DFT results

[r²SCAN (on a learned potential's structures, which DFT didn't relax again where its forces were small, with any size correction from that potential's own relaxations)] Sn₃TiCa₄O₁₂ (space group P1̄): migration energy Em of Cu_i along the easiest route = 0.84 eV